First-principles data

Within r2SCAN meta-GGA, the (10-10) Cd5ZnS2Se4 surface [P31m, #157] (12.6 Å slab) is found to have a mean nearest-neighbor separation of 2.487 Å, a vertical distance between the film's topmost and bottommost nuclei of 10.80 Å and a shortest nearest-neighbor distance of 2.427 Å.
the (0 1 0) Ti4Ni2P3 surface [Amm2, #38] (16.1 Å slab) was studied in r2SCAN meta-GGA, where its mean nearest-neighbor separation equals 2.372 Å, its vertical distance between the film's topmost and bottommost nuclei equals 14.90 Å and its shortest nearest-neighbor distance equals 2.211 Å.
Cs2CuMnI5Cl [Fmm2, #42] (magnetic ordering: 120° spiral) was studied in DFT (PBEsol), where its mean nearest-neighbor separation equals 2.774 Å.
Zr2CuZn [P4/mmm] (on the lattice of Zr2AuZn) was studied in r2SCAN meta-GGA, where its mean nearest-neighbor separation equals 2.924 Å and its mean distance d_avg of the 12 nearest atoms from the Cu site equals 2.981 Å.
the (1 1 0) Nb3Au surface [P4/mmm, #123] (9.5 Å slab) was studied in r2SCAN meta-GGA, where its mean nearest-neighbor separation equals 2.730 Å, its vertical distance between the film's topmost and bottommost nuclei equals 7.220 Å and its shortest nearest-neighbor distance equals 2.674 Å.
Cs2MnCl5Br [I4mm, #107] (magnetic ordering: 120° spiral) was studied in DFT (PBEsol), where its mean nearest-neighbor separation equals 2.579 Å.
the (0 1 0) Ba2SrSn2Sb4 surface [C2/m, #12] (8.0 Å slab) was studied in r2SCAN meta-GGA, where its mean nearest-neighbor separation equals 3.065 Å, its vertical distance between the film's topmost and bottommost nuclei equals 5.648 Å and its shortest nearest-neighbor distance equals 2.864 Å.
ZrTi2MoN4 [R3m, #160] (under biaxial strain of -1.5% in the (0001) plane, other dimensions fixed) was studied in r2SCAN meta-GGA, where its mean nearest-neighbor separation equals 2.129 Å, its shortest center-to-vertex distance in the Zr coordination polyhedron equals 2.221 Å and its longest Zr bond length in the first coordination shell equals 2.226 Å.
AuCuF6 [R-3, #148] ([0001]–[11-20] shear strain: +3%) was studied in r2SCAN meta-GGA, where its mean nearest-neighbor separation equals 1.949 Å, its shortest center-to-vertex distance in the Cu coordination polyhedron equals 1.935 Å and its longest Cu bond length in the first coordination shell equals 1.952 Å.
the (1 0 1) Fr2PoCl4Br2 surface [I4/mmm, #139] (12.4 Å slab) was studied in HSE06 hybrid DFT, where its mean nearest-neighbor separation equals 2.899 Å, its vertical distance between the film's topmost and bottommost nuclei equals 9.785 Å and its shortest nearest-neighbor distance equals 2.591 Å.
Within r2SCAN meta-GGA, the (001) surface of TiVSi4 [C2/m] (14.2 Å film) is found to have a mean nearest-neighbor separation of 2.446 Å, a vertical distance between the film's topmost and bottommost nuclei of 12.55 Å and a shortest nearest-neighbor distance of 2.348 Å.
Within r2SCAN meta-GGA, manganese (Mn) [R-3m, #166] (under biaxial strain of +2% in the (0001) plane, other dimensions fixed) is found to have a mean nearest-neighbor separation of 2.458 Å, a shortest center-to-vertex distance in the Mn coordination polyhedron of 2.458 Å and a longest Mn bond length in the first coordination shell of 2.506 Å.